* PbTiO3 (P2_1/m): PBEsol directionally averaged hole effective mass (harmonic mean) 1.112 m_0